Calculations on SrAu2F12 (P-4m2) with rev-vdW-DF2 yield a conventional cell volume (15 atoms) of 255.6 Å³. Calculations on MnSi2Zr (#71) with r2SCAN meta-GGA yield a unit cell volume (Z = 12) of 711.4 Å³ and a volume per atom of 14.82 Å³. With r2SCAN+rVV10, we obtain for V6WMn (P4/mmm) a unit cell volume (8 atoms) of 104.3 Å³. With DFT-LDA, we obtain for uranyl chloride (UO2Cl2) (#166) a volume of the unit cell (hexagonal axes) of 271.3 Å³ and a number of formula units Z of 3. Calculations on Nb2O8VW (#6) with PET-OMat-S (machine-learned potential) (remark: doubtful: it relaxed to a cell whose proportions differ from the given one's by over 8%) yield a unit-cell volume (Z = 1) of 144.5 Å³ and a volume per atom of 12.04 Å³. Calculations on Pt2SrTi2 (#139) with DFT-LDA yield a unit cell volume (Z = 2) of 199.0 Å³. With r2SCAN+rVV10, we obtain for NaPb2Sn2 (#12) a cell volume (Z = 2) of 286.0 Å³ and a volume per atom of 28.60 Å³. Calculations on Bi2S3Sb2Te3 (#8) with PBE+D3(BJ) yield a volume of the conventional unit cell of 558.3 Å³ and a number of formula units Z of 2.